{"formula": "V2Co", "sg": "I4/mcm, tetragonal", "xc": "LAK", "unit cell volume (Z = 4) [Å³]": 155.3}
{"formula": "MgZnCl4", "sg": "C2/m", "xc": "MACE-MPA-0+D3(BJ) (machine-learned potential)", "unit cell volume (12 atoms) [Å³]": 258.1}
{"formula": "κ-Ga2O3", "sg": "Pna21", "xc": "PBEsol", "unit cell volume (40 atoms) [Å³]": 408.4, "volume per atom [Å³]": 10.21}
{"formula": "Li2PdIn", "sg": "F-43m, cubic", "xc": "MACE-MPA-0 (machine-learned potential)", "unit cell volume (Z = 4) [Å³]": 265.4, "volume per atom [Å³]": 16.58}
{"formula": "Fr2NaScBr2Cl4", "sg": "I4/mmm, tetragonal", "xc": "PET-MAD-S 1.6 (machine-learned potential)", "unit cell volume [Å³]": 627.2, "number of atoms in the cell": 20}
{"formula": "NbWSe4", "sg": "Cm", "xc": "r2SCAN+D3(BJ)", "unit cell volume [Å³]": 253.1, "number of atoms in the cell": 12}
{"formula": "In8As7Sb", "sg": "P-4m2, tetragonal", "xc": "r2SCAN+D3(BJ)-ATM", "unit cell volume [Å³]": 463.1, "number of formula units Z": 1}
{"formula": "C15 LaNi2", "xc": "BLYP", "unit cell volume [Å³]": 429.3, "number of atoms in the cell": 24, "volume per atom [Å³]": 17.89}
{"formula": "GeSnS2Te2", "sg": "C2/m", "xc": "rev-vdW-DF2", "unit cell volume [Å³]": 307.1, "number of atoms in the cell": 12}
{"formula": "Ag3Se4Cl", "sg": "R3m, rhombohedral", "xc": "r2SCAN", "unit cell volume (hexagonal axes) [Å³]": 653.3, "number of formula units Z": 3}
{"formula": "TlRuCrO6", "sg": "P312, trigonal", "xc": "SOGGA", "remark": "doubtful", "unit cell volume (9 atoms) [Å³]": 104.4}
{"formula": "TaGe2", "sg": "I4/mmm, tetragonal", "xc": "PET-OMat-S (machine-learned potential)", "unit cell volume (6 atoms) [Å³]": 99.10, "volume per atom [Å³]": 16.52}
{"formula": "Ca2ZrTiO6", "sg": "P4/mmm, tetragonal", "xc": "PBEsol", "unit cell volume [Å³]": 126.3, "number of formula units Z": 1}
{"formula": "Ni3TeO6", "sg": "R3, rhombohedral", "xc": "r2SCAN", "unit cell volume (hexagonal axes) [Å³]": 310.2, "number of atoms in the cell": 30}
{"formula": "TeCl4", "sg": "C2/c", "xc": "HSE06", "remark": "it relaxed far from the starting structure", "unit cell volume (80 atoms) [Å³]": 3146}
{"formula": "Fe", "sg": "I4/mmm, tetragonal", "xc": "EAM (force field)", "remark": "doubtful", "unit cell volume (2 atoms) [Å³]": 23.89}
{"formula": "Co2GeSi", "sg": "Pmn2_1, orthorhombic", "xc": "MACE-MPA-0 (machine-learned potential)", "unit cell volume [Å³]": 99.26, "number of formula units Z": 2}
{"formula": "Sb8Se3S9", "sg": "P-1, triclinic", "xc": "r2SCAN+rVV10", "unit cell volume [Å³]": 1015, "number of atoms in the cell": 40}
{"formula": "Cu3PS4", "sg": "P-43m", "xc": "BLYP", "unit cell volume (Z = 1) [Å³]": 154.4}
{"formula": "InGaCdO4", "sg": "R3m", "xc": "PET-OMAD-S+D3(BJ) (machine-learned potential)", "unit cell volume (hexagonal axes) [Å³]": 263.7, "number of atoms in the cell": 21, "volume per atom [Å³]": 12.55}
{"formula": "Ba16Ag15Sb15PH", "sg": "Amm2", "xc": "r2SCANh", "unit cell volume [Å³]": 3023, "number of atoms in the cell": 96, "volume per atom [Å³]": 31.49}
{"formula": "PbSnSTe", "sg": "R3m, rhombohedral", "xc": "PET-MAD-S 1.6 (machine-learned potential)", "unit cell volume (hexagonal axes) [Å³]": 357.3, "number of atoms in the cell": 12, "volume per atom [Å³]": 29.77}
{"formula": "B3 MgTe", "xc": "HSE06", "unit cell volume (8 atoms) [Å³]": 269.5}
{"formula": "HgInAl", "sg": "F-43m", "xc": "PBEsol", "unit cell volume (Z = 4) [Å³]": 283.9}